When Li substituting for Zn (Li_Zn) in brannerite-type ZnV₂O₆ (space group C2/m) (in the growth environment that most promotes this defect) is calculated with r2SCAN with HSE06 band edges, the formation energy with Fermi level in mid gap is 0.65 eV.